Computed values

monoclinic BiNbO₄ (bismuth orthoniobate) (Cm, #8) / DFT-PBEsol (remark: doubtful) / directionally averaged hole effective mass (harmonic mean) 1.873 m_e
orthorhombic SrCrO₄ (strontium chromate(VI)) (Cmcm, #63) / DFT-r2SCAN / mean atoms-in-molecules (AIM) basin volume for Sr 16.9 Å^3 / mean atoms-in-molecules (AIM) basin volume for Cr 7.0 Å^3 / mean atoms-in-molecules (AIM) basin volume for O 17.3 Å^3
orthorhombic CsRbPtS₂ (cesium rubidium platinum sulfide) (Imm2, #44) / r2SCAN+rVV10 / magnitude of C_Q(Rb) 13.6 MHz / highest pure quadrupole resonance frequency of rubidium 7.77 MHz / electric field gradient V_zz at S -10.9 ×10²¹ V/m² / sulfur electric field gradient (EFG) asymmetry parameter 0.60 / magnitude of C_Q(S) 18.4 MHz / highest pure quadrupole resonance frequency of sulfur 9.72 MHz
tetragonal Gd₂Be₃W₂O₁₂ (gadolinium beryllium tungsten oxide) (I4₁/acd, #142) / DFT-r2SCAN / volumetric mass density 7.16 g cm⁻³ / decomposition energy (negative if stable) 106 meV per atom / cohesive energy per atom 6.53 eV per atom
monoclinic ZnPdBr₆ (zinc palladium bromide) (C2/m, #12) / r2SCAN+rVV10 / average Bader charge of Zn 1.08 e / average Bader charge of Pd 0.69 e / average Bader charge of Br -0.30 e
Hf2InTe4 (P2/m), Ta substituting for Hf (site 1 of 2), 1 in 8 / r2SCAN+SOC / mean density of states in a window of roughly ±0.4 eV centred on E_F 0.382 states/eV per atom
orthorhombic RbPtWO₆ (rubidium platinum tungsten oxide) (Imma, #74) / DFT-r2SCAN / magnitude of the Pt spin magnetic moment with spin-orbit coupling 0.04 μB / total spin magnetic moment with spin-orbit coupling 0.04 μB per formula unit
tetragonal BaCrNiAs₂ (barium chromium nickel arsenide) (I4̄m2, #119), neutral Ba-site vacancy, 25-atom cell / DFT-r2SCAN (remark: doubtful) / mean density of states in a window of roughly ±0.4 eV centred on E_F 0.350 states/eV per atom / electron spin polarization in an energy window around E_F 72.61 % / net μ_spin per cell 8 μB / largest atomic spin magnetic moment 2.736 μB
AlGeS (R-3m), at 600 K / r2SCAN+rVV10 / v_median of heat carriers along the axis of largest κ 2.5 km/s / median phonon lifetime (heat-carrying modes, κ_max direction) 10 ps
orthorhombic Rb₅CrCl₈ (rubidium chromium chloride) (Cmmm, #65) / r2SCAN+U+rVV10 / saturation magnetisation μ_0M_s 0.067 T
monoclinic Sr₂MnNpS₆ (strontium manganese neptunium sulfide) (P2₁/c, #14) / DFT-r2SCAN / magnetization M 0.60 Bohr magnetons per atom
high-temperature barium metasilicate, O-site vacancy, site 4a at 0.24 0.08 0.9 / r2SCAN with HSE06 band edges (remark: further charges may be stable) / number of singly occupied orbitals in the +2 charge state 0.00 / number of singly occupied orbitals in the 0 charge state 0.00 / number of singly occupied orbitals in the -1 charge state 1
orthorhombic Na₃PaO₄ (sodium protactinium oxide) (Cmmm, #65) / DFT-r2SCAN / energy above the convex hull 21 meV per atom / cohesive energy per atom 5.33 eV per atom / volumetric mass density 5.45 g cm⁻³ / formation energy with SOC -2.724 eV per atom
monoclinic LiCr₂F₆ (lithium chromium fluoride) (Pc, #7) / r2SCAN+U / magnetization M 0.78 Bohr magnetons per atom
rhombohedral Zn₂MnAl₃S₈ (zinc manganese aluminum sulfide) (R3̄m, #166) / DFT-r2SCAN / Fermi-level DOS projected onto Zn 3d orbitals (per eV per Zn atom) 0.006 / Fermi-level DOS projected onto Mn 3d orbitals (per eV per Mn atom) 0.67 / Fermi-level DOS projected onto Al 3p orbitals (per eV per Al atom) 0.005 / Fermi-level DOS projected onto S 3p orbitals (per eV per S atom) 0.18
orthorhombic Y₃ScSi₂C (Immm, #71) / DFT-r2SCAN / imaginary part of the interband dielectric function at 3 eV 9.2 / imaginary part of the interband dielectric function at 5 eV 6.9
orthorhombic Sc₂O₃ (scandium sesquioxide) (Pna2₁, #33) / r2SCAN+SOC / SOC-induced valence-band spin splitting 0.00 meV / conduction band spin-splitting energy 0.00 meV
trigonal YMgRh₂Si₂ (yttrium magnesium rhodium silicide) (P3̄m1, #164) / DFT-r2SCAN / bulk modulus 123 GPa
Mg5Rh2Pt (Pbam), neutral Rh-on-Pt antisite, 32-atom cell / DFT-PBEsol / mean density of states in a window of roughly ±0.4 eV centred on E_F 0.387 states/eV per atom
delta-Y2S3 (P21/m) / DFT-r2SCAN / average phonon frequency of the Y atoms 144 cm-1 / average phonon frequency of the S atoms 231 cm-1
triclinic intermetallic Ni₁₂AlAgCu₂ (P1̄, #2) / SevenNet-l3i5 (machine-learned potential) / volume per atom 11.5 A^3/atom
monoclinic RbSH (rubidium bisulfide) (P2₁/m, #11) / r2SCAN+rVV10 / energy spacing of the two uppermost valence bands 0.01 eV
cubic In₂MnZnF₆ (indium manganese zinc fluoride) (Fm3̄m, #225) / MN12-SX / magnetization M 0.50 Bohr magnetons per atom
Y2O2(CO3) (Ama2) / DFT-r2SCAN / bulk modulus 139 GPa
rhombohedral CsTlAg₂Br₆ (cesium thallium silver bromide) (R3, #146) / DFT-HSE06 / theoretical smallest direct gap 1.13 eV / theoretical E_g^SOC 1.04 eV / theoretical lowest direct bandgap including spin-orbit interaction 1.10 eV
orthorhombic intermetallic Nb₄Cr₃Ru (Pmmm, #47) / DFT-r2SCAN / ΔE_f 0.00 eV per atom
orthorhombic ZnTiN₂ (zinc titanium nitride) (Pna2₁, #33) / DFT-r2SCAN / stiffness coefficient c44 64.3 GPa / stiffness coefficient c55 59.4 GPa / stiffness coefficient c66 64.4 GPa
monoclinic SrCa(O₂)₂ (C2, #5), gap: HSE06, wavelength: 589, thickness: 500 / r2SCAN with independent particles and HSE06's gap, at long wavelengths / static refractive index in the independent-particle approximation 1.725 / long-wavelength birefringence in the independent-particle approximation 0.176
AgIn5 (Cmmm), -0.8% biaxial strain in the (100) plane / PET-OMat-S (machine-learned potential) (remark: doubtful: it relaxed to a cell whose proportions differ from the given one's by over 8%) / strain-induced change in total energy 0.289 meV per atom / mean biaxial stress (tension positive) -0.162 GPa
orthorhombic VW₂B₄ (vanadium tungsten boride) (Immm, #71), (015) facet / DFT-r2SCAN / surface formation energy 2.35 J/m^2
Ba2LaMnTe5 (Cmc21) / r2SCAN+rVV10 / n(Ba 5p) per atom summed over filled states 6.0 / occupied Ba 5p band centre relative to the VBM -12.95 eV / n(La 5d) per atom summed over filled states 1.9 / n(La 4f) per atom summed over filled states 0.2 / occupied La 4f band centre relative to the VBM -1.02 eV / n(Mn 3d) per atom summed over filled states 5.4
chalcopyrite MgSiSb₂ / PET-OMat-S (machine-learned potential) / volume per atom 31.0 A^3/atom